First-principles data

| Crystal | Symmetry | Theory | Result |
|---|---|---|---|
| Pt₃Sc | P6₃/mmc | r2SCAN meta-GGA | unit-cell volume 379.0 Å³; number of formula units Z 6 |
| NpTlCl₅ | C2/c | r2SCAN+rVV10 | unit-cell volume 831.0 Å³; number of formula units Z 4; volume per atom 29.68 Å³ |
| Zn₂Cu₅Mg | P4/mmm | r2SCAN meta-GGA | conventional cell volume (Z = 1) 101.9 Å³ |
| Sn₂Zn₂Ca | I4/mmm | PET-OMat-S (machine-learned potential) | volume of the unit cell 246.4 Å³; number of formula units Z 2 |
| InPr₃C | Pm3̄m | DFT (PBE) | conventional cell volume 128.5 Å³; number of formula units Z 1; volume per atom 25.69 Å³ |
| ZnTmAsO | P4/nmm | r2SCAN meta-GGA | unit cell volume (Z = 2) 132.8 Å³ |
| BaAl4S7 | C2/c | DFT (PBEsol) | unit-cell volume 1186 Å³; number of formula units Z 4; volume per atom 24.70 Å³ |
| wurtzite boron nitride | - | PET-OMat-S (machine-learned potential) | unit cell volume 23.85 Å³; number of atoms in the cell 4 |